Simulation summary

crystal & symmetry & method & result \\
\hline
NbO$_{7}$Sc$_{2}$V & Cm & GGA-PBEsol & cell volume 291.2 Å³; number of formula units Z 2 \\
Nb$_{7}$Pt & I4/mmm & MS1 & cell volume 277.3 Å³; number of formula units Z 2; volume per atom 17.33 Å³ \\